PBE gives w-BN [P63mc] a cell volume of 23.89 Å³ and a number of atoms in the cell of 4.
LDA predicts that Mn4Hg3Pd [Im-3m] has a cell volume of 245.7 Å³ and a number of atoms in the cell of 16.
rev-vdW-DF2 predicts that yellow InI3 has a cell volume of 695.7 Å³ and a number of atoms in the cell of 16.
SevenNet-l3i5 (machine-learned potential) gives BaSrI4 [R-3m] a cell volume (hexagonal axes) of 835.1 Å³ and a number of formula units Z of 3.
r²SCAN predicts that Pd5Cl14 [C2/m] has a cell volume (38 atoms) of 918.1 Å³.
PBEsol gives Sr2PbTiO6 [Fm-3m] a cell volume of 532.3 Å³ and a number of atoms in the cell of 40.
PBEsol gives PtNi2Al3 [P4/mmm] a cell volume of 75.64 Å³ and a number of formula units Z of 1.
AM05 predicts that BaCaPBr [R3m] has a cell volume (hexagonal axes, 12 atoms) of 375.1 Å³ and a volume per atom of 31.26 Å³.
PET-OMat-S (machine-learned potential) gives Ti2VAlC2 [P63mc] a cell volume (Z = 2) of 145.8 Å³.
r²SCAN predicts that RbNa2Bi [Fm-3m] has a cell volume (Z = 4) of 514.1 Å³.
PBEsol predicts that MoCu3S4 [Imm2] has a cell volume of 593.4 Å³ and a number of atoms in the cell of 32.
r²SCAN+rVV10 predicts that KCaNi4As4 [P4/mmm] has a cell volume of 178.9 Å³, a number of formula units Z of 1 and a volume per atom of 17.89 Å³.
r²SCAN gives Sc4Hf6Co2Ni7 [P-1] a cell volume of 310.8 Å³, a number of atoms in the cell of 19 and a volume per atom of 16.36 Å³.
r²SCAN+rVV10 predicts that Rb3TaTe4 [Pnma] has a cell volume (Z = 4) of 1332 Å³ and a volume per atom of 41.64 Å³.
TM gives ZnAlB4 [P6/mmm] a cell volume of 51.35 Å³ and a number of atoms in the cell of 6.
PBEsol predicts that LiMn3Fe2O8 [R3m] has a cell volume (hexagonal axes, Z = 3) of 396.3 Å³.
r²SCAN+rVV10 predicts that CsGaAl2Cl8 [R-3] has a cell volume (hexagonal axes) of 1039 Å³, a number of formula units Z of 3 and a volume per atom of 28.85 Å³.
r²SCAN+rVV10 predicts that C6H8AgBrN2 [P21/c] has a cell volume of 770.4 Å³ and a number of formula units Z of 4.
r²SCAN+U predicts that Fe2V4O13 [P21/c] has a cell volume (76 atoms) of 1123 Å³.
PBEsol predicts that Zr2Ti3VO2 [Imm2] has a cell volume of 224.1 Å³ and a number of atoms in the cell of 16.
r²SCAN+D4 predicts that Mo2Si2P5 [R3m] has a cell volume (hexagonal axes, Z = 3) of 472.8 Å³.
PET-OMAD-S (machine-learned potential) gives InGaAsSb [Pmm2] a cell volume of 113.5 Å³ and a number of formula units Z of 1.
PET-MAD-S 1.6 (machine-learned potential) predicts that ordered Hg0.2Zn0.8S [I-4m2] has a cell volume of 415.2 Å³ and a number of atoms in the cell of 20.
LDA predicts that CsYBiH [P3m1] has a cell volume of 138.9 Å³, a number of atoms in the cell of 4 and a volume per atom of 34.72 Å³.